CsDyCdTe3 (Cmcm) was studied in r2SCAN+rVV10, quasi-harmonic to first order, at constant pressure, with the electrons' part, if any, where its constant-pressure heat capacity C$_{p}$ at room temperature computed with the r2SCAN functional equals 150.0 J/(mol K).

Within r²SCAN, Ag$_{6}$GaAl (R$\bar{3}$) is found to have an E$_{hull}$ of 79 meV atom⁻¹, a cohesion energy of 2.92 eV per atom, a DOS at E$_{F}$ of 0.25 per eV per atom, a bare Sommerfeld coefficient of 4.72 mJ/(mol K²) and a density of 8.81 g cm⁻³.

Within r²SCAN, Ba$_{3}$Er$_{2}$Cu$_{2}$PtO$_{10}$ (C2/m) is found to have a vibrational entropy at 50 K of 40 J/(mol K), a vibrational entropy at 100 K of 131 J/(mol K), a vibrational entropy at 200 K of 306 J/(mol K), a vibrational entropy at 298 K of 443 J/(mol K), a vibrational entropy at 600 K of 725 J/(mol K) and a vibrational entropy at 1000 K of 949 J/(mol K).

Within r²SCAN, Au$_{4}$GaGe (P2/m) is found to have an E$_{hull}$ of 88 meV atom⁻¹, a cohesion energy of 3.39 eV per atom, a DOS at E$_{F}$ of 0.30 per eV per atom, a bare Sommerfeld coefficient of 4.20 mJ/(mol K²), a density of 14.27 g cm⁻³ and a SOC-corrected formation energy of 0.008 eV per atom.

Within r²SCAN, Ni$_{12}$GeSb$_{3}$ (P4/mmm) is found to have an E$_{hull}$ of 35 meV atom⁻¹, a cohesion energy of 4.33 eV per atom, a DOS at E$_{F}$ of 0.77 per eV per atom, a bare Sommerfeld coefficient of 29.1 mJ/(mol K²), a density of 9.73 g cm⁻³ and a SOC-corrected formation energy of -0.119 eV per atom.

Pd$_{2}$Au (Immm) was studied in PBEsol+DMFT, where its electronic heat capacity coefficient equals 9.948 mJ/(mol K²).

Within r2SCAN+U, CaFe$_{2}$Ti$_{2}$(PO$_{4}$)$_{6}$ (R3) is found to have an isochoric heat capacity C$_{V}$ at T = 50 K of 77 J/(mol K), an isochoric heat capacity C$_{V}$ at T = 100 K of 220 J/(mol K), an isochoric heat capacity C$_{V}$ at T = 200 K of 441 J/(mol K), an isochoric heat capacity C$_{V}$ at T = 298 K of 574 J/(mol K), an isochoric heat capacity C$_{V}$ at T = 600 K of 756 J/(mol K) and an isochoric heat capacity C$_{V}$ at T = 1000 K of 826 J/(mol K).

W$_{2}$CrMn$_{3}$ (R$\bar{3}$m) was studied in PBEsol+DMFT, where its electronic heat capacity coefficient equals 35.022 mJ/(mol K²).